First-principles data

Formula  Space group  System  Theory  Remark  Result
dehydroxylated pyrophyllite (Al₂O₁₁Si₄)  P1̄  Oᵢ defect  r2SCAN+rVV10 with HSE06 band edges  further charges may be stable  zero phonon line (hole capture at charge -2) 3.64 eV; relaxation energy (hole capture at charge -2) 1.48 eV; emission peak if radiative (hole capture at charge -2) 2.16 eV; emission width at 300 K (hole capture at charge -2) 0.75 eV
ordered RhIn₀.₅Al₀.₅  P4/mmm  (102) slab  r2SCAN+rVV10  -  work function 4.86 eV
Cu₅Ga₃I₂Te₆  I4̄3m  -  r2SCAN+rVV10  -  net moment 0.00 μB per atom
Y2Ag2Te3Se  Cm  -  r2SCAN+rVV10 and r2SCAN  -  elastic constant (C46) -2.5 GPa
Sr3InGa3  C2/m  -  r2SCAN meta-GGA  metallic, and in good metals electrons carry most of the heat  bulk over shear modulus 1.58; longitudinal sound speed 3.76 km/s; transverse sound speed 2.20 km/s; mean sound speed 2.44 km/s; Debye temperature 236 K; minimum lattice thermal conductivity 0.48 W/(m K)
ordered In₀.₂₅Al₁.₇₅Ge₂O₇  P1  -  HSE06 hybrid DFT  -  energy of formation -2.26 eV per atom
BF₅Pd  P4/n  -  r2SCAN meta-GGA  -  nearest neighbours (B–F) 1.40 Å; nearest neighbours (Pd–F) 2.07 Å
Au₂Mg₅PdSn₂  P4/mbm  -  r2SCAN meta-GGA  -  absorption of a small sphere in water (400 to 700 nm) 12 μm²/μm³; absorption of a small sphere in water (700 to 1350 nm) 1.7 μm²/μm³
Al₃Ba₂MgZn₄  P4̄m2  -  r2SCAN meta-GGA  -  energy of formation -0.23 eV per atom
Ag₂Se₄W  I4̄2m  -  r2SCAN+rVV10  -  energy above hull 94 meV/atom; cohesive energy 3.88 eV/atom; density 6.38 g/cm³; formation energy with spin-orbit coupling -0.223 eV/atom
O₆RhScSr₃  R3̄c  conduction electrons  HSE06 with spin–orbit coupling  -  Seebeck coefficient at 900 K (doping 1e+18 per cm³) -863 μV/K; Seebeck coefficient at 900 K (doping 1e+19 per cm³) -665 μV/K; Seebeck coefficient at 900 K (doping 1e+20 per cm³) -466 μV/K; Seebeck coefficient at 900 K (doping 1e+21 per cm³) -268 μV/K
BiBrO₂Sr  Cmcm  N_O defect  HSE06 hybrid DFT  -  transition level above valence band (+3/+2) 0.26 eV; transition level below conduction band (+3/+2) 4.00 eV; transition level above valence band (0/-1) 1.49 eV; transition level below conduction band (0/-1) 2.76 eV
IrO₆RbU  Imma  -  r2SCAN meta-GGA  -  field gradient Vzz (Rb) 0.76 ×10²¹ V/m²; quadrupole coupling size (Rb) 2.45 MHz; highest NQR line (Rb) 1.23 MHz
AgSe₅Sn₄  I4/m  -  r2SCAN+rVV10  -  field gradient Vzz (Ag) -1.11 ×10²¹ V/m²; field gradient's asymmetry (Ag) 0.00; field gradient Vzz (Sn) 1.20 ×10²¹ V/m²; field gradient's asymmetry (Sn) 0.07
Hf2CoNi6  C2/m  -  r2SCAN meta-GGA  -  nearest neighbours (Ni–Ni) 2.32 Å; nearest neighbours (Co–Ni) 2.33 Å; nearest neighbours (Hf–Ni) 2.69 Å
Br₄CdNa₂  Cmmm  -2.25% uniaxial strain parallel to [001]  HSE06+BSE  -  binding energy of the lowest direct exciton 0.791 eV; reflectance at 589 nm 10.92 %; refractive index at 589 nm 1.987
BaCoPr₂S₅  I4/mcm  -  r2SCAN meta-GGA  -  electrons per atom (filled shells, Ba 5p) 6.0; band centre from the valence band top (filled shells, Ba 5p) -12.63 eV; electrons per atom (filled shells, Pr 5d) 1.8; electrons per atom (filled shells, Co 3d) 7.4; band centre from the valence band top (filled shells, Co 3d) -2.41 eV; electrons per atom (filled shells, S 3p) 4.9
Ir4PdPt3  I4/mmm  on the lattice of Co4PdPt3  r2SCAN meta-GGA  -  mean distance to the nearest neighbour 2.655 Å; mean distance from the Ir site to its 12 nearest neighbours 2.662 Å
Mg3MoN3  Cmcm  -  r2SCAN meta-GGA  -  net moment 0.00 μB per atom
ordered Mg₀.₅Hg₀.₂₅Zn₀.₂₅Te₀.₅S₀.₅  Fmm2  -  PBEsol+U  -  hole mass (harmonic mean over directions) 0.283 m_e; energy of mixing from Mg2HgZnS4 and Mg2HgZnTe4 in the I-42m structure 37.65 meV/atom
Ca3InN3  Cmcm  (001) surface, ending in Ca3InN3 over Ca3InN3, from the bulk band edges  HSE06 hybrid DFT  -  surface electron affinity 2.95 eV
AlO₆Y₃  Cmc2₁  (110) slab  r2SCAN meta-GGA  -  surface ionization energy 5.36 eV
YTh2As2Se  Immm  spin-orbit: if heavy  the Boltzmann equation for a metal (on r2SCAN's electron-phonon coupling, with PBEsol's spin-orbit correction)  -  phonon-limited resistivity at 300 K 24.01 μΩ cm; phonon-limited resistivity at 300 K along the best direction in r2SCAN, with any correction for spin-orbit coupling 19.82 μΩ cm; ratio of the highest to the lowest resistivity by direction in r2SCAN, with any correction for spin-orbit coupling 1.49; mean free path of electrons at 300 K in r2SCAN, with any correction for spin-orbit coupling 6.2 nm; Drude lifetime of the electrons at 300 K in r2SCAN, with any correction for spin-orbit coupling 8.8 fs; resistivity at 300 K of a square wire 8 nm wide in r2SCAN, with any correction for spin-orbit coupling 29.4 μΩ cm
Sc2ZrNiCu2In3  Amm2  -  r2SCAN meta-GGA  -  shear modulus 50.4 GPa; Young's modulus 131 GPa; Poisson ratio 0.30; density 7.24 g/cm³; hydrostatic bulk modulus 106 GPa; universal anisotropy index 2.5
a-B₆₉N₃₁ (density 2.935 g/cm³)  -  -  r2SCAN+rVV10  a learned potential made the glass  Cahill-Pohl minimum thermal conductivity at 300 K 1.9 W/(m K); Cahill-Pohl minimum thermal conductivity at high temperature 4.9 W/(m K); longitudinal speed of sound 14.0 km/s; transverse speed of sound 8.68 km/s
Ba2AlRuO6  R-3m  -  r2SCAN meta-GGA  -  nearest neighbours (Al–O) 1.91 Å; nearest neighbours (Ru–O) 1.95 Å; nearest neighbours (Ba–O) 2.78 Å
MnNi₄Pd₂Pt  P4/mmm  -  DFT (PBEsol)  -  bulk modulus 202 GPa
CuMg2AlSe4  I-42m  -  r2SCAN meta-GGA  -  energy of formation -1.09 eV per atom
Ca₂Na₃O₆Re  C2/m  -  r2SCAN meta-GGA  -  electron mass (along b) 16 m_e; electron mass (at 6° from the normal to the ab plane) 17 m_e
MnCoHfSi2  I-4m2  -  RPA@PBEsol  doubtful: it includes the strain energy of another functional's geometry  energy of formation -0.49 eV per atom
Sc2ZnAl9  P4/mmm  -  r2SCAN meta-GGA  -  bulk modulus 91 GPa
CoCuS₄Sn  Imma  conduction electrons  r2SCAN with spin–orbit coupling  The undoped crystal's own electrons and holes change the coefficient by 10 μV/K or more up to 10¹⁹ per cm³ at 600 K and up to 10²⁰ at 900 K, and the second set's often at heavier doping and lower temperature too. Those values hang on the gap, and on giving electrons and holes the same relaxation time. r2SCAN usually makes a gap too narrow  Seebeck coefficient at 300 K (doping 1e+18 per cm³) -570 μV/K; Seebeck coefficient at 300 K (doping 1e+19 per cm³) -373 μV/K; Seebeck coefficient at 300 K (doping 1e+20 per cm³) -191 μV/K; Seebeck coefficient at 300 K (doping 1e+21 per cm³) -68 μV/K